r2SCAN shifted to the HSE06 gap run on SrSn(PO4)2 (C2/m) finished: long-wavelength limit of the optical refractive index n_∞ = 1.65, optical permittivity ε_opt = 2.71, refractive index at a wavelength of 589 nm = 1.66, long-wavelength birefringence = 0.041, Δn at 589 nm = 0.043, Abbe's number = 68
r2SCAN+rVV10 and r2SCAN run on BaCuAsS4 (I-4) finished: second-order elastic constant C11 = 60.1 GPa, second-order elastic constant C12 = 19.9 GPa, second-order elastic constant C13 = 27.7 GPa, second-order elastic constant C33 = 34.9 GPa, second-order elastic constant C44 = 12.9 GPa, second-order elastic constant C66 = 17.1 GPa
r2SCAN run on Ba₂BiAlO₆ (barium bismuth aluminum oxide) (No. 225) finished: shear modulus = 94 GPa, elastic modulus (E) = 231 GPa
r2SCAN run on Zr4SnC2Bi (P-6m2) (remark: metallic, and in good metals electrons carry most of the heat) finished: B/G ratio = 1.78, longitudinal wave velocity = 5.30 km/s, speed of sound (transverse waves) = 3.00 km/s, Debye sound velocity v_D = 3.34 km/s, Debye temp. = 376 K, minimum lattice contribution to the thermal conductivity = 0.90 W m⁻¹ K⁻¹
r2SCAN run on K₃AmF₈ (potassium americium fluoride) (No. 139) finished: ⟨V_Bader⟩(K) = 18.7 Å3, ⟨V_Bader⟩(Am) = 13.8 Å3, ⟨V_Bader⟩(F) = 15.4 Å3
r2SCAN+rVV10 run on CuAuSn₂Se₄ (copper gold tin selenide) (No. 42) finished: second-order elastic constant C44 = 15.2 GPa, second-order elastic constant C55 = 5.8 GPa, second-order elastic constant C66 = 11.7 GPa
HSE06 run on Al₂VF₉ (aluminum vanadium fluoride) (No. 164) finished: calculated band gap E_g = 3.58 eV
r2SCAN run on Pu2C3-type thorium sesquicarbide finished: shortest C–C distance = 1.41 angstrom, closest Th–C contact distance = 2.58 angstrom
r2SCAN run on Sr-La-Pd compound SrLaPd (No. 12) finished: net spin moment = 0.00 μB per atom
r2SCAN run on Ti-W-Fe-Al compound TiWFe₄Al₂ (No. 123), (1 1 3) face, spin polarization neglected finished: vacuum work function = 4.35 eV
HSE03 run on Sc-Zr-Sn compound ScZr₃Sn₂ (No. 115) finished: calculated band gap E_g = 0.00 eV
PBEsol run on BaMg2AgGe (I4mm) finished: ρ_0λ along c = 17.84 10⁻¹⁶ Ω m²
r2SCAN+rVV10 with dielectric-dependent hybrid r2SCAN band edges run on cubic InAs (100)/cubic CdS (100) interface, coincidence cell 2 finished: valence band offset ΔE_v (positive if lower in CdS) = 1.37 eV
r2SCAN run on Ba-Sr-Mg compound BaSrMg₂ (No. 8) finished: Ba-site V_zz = 4.85 ×10²¹ V/m², EFG asymmetry parameter η at the Ba site = 0.81, size of the Ba NMR quadrupolar coupling C_Q = 27.7 MHz, highest Ba NQR frequency = 15.3 MHz, Sr-site V_zz = -1.27 ×10²¹ V/m², EFG asymmetry parameter η at the Sr site = 0.76
PBE+D3 run on cubic BTO finished: unit cell dimension a = 3.992 angstrom; vs measured: a = 4.012 Å (cubic perovskite, cubic phase, stable above 393 K)
HSE06 run on Mg₆Se₅S (No. 12) finished: optical permittivity ε_opt = 5.69, n = 2.39, birefringence = 0.004, reflectivity below the band gap = 0.168, optical polarizability = 35.0 Å³ per formula unit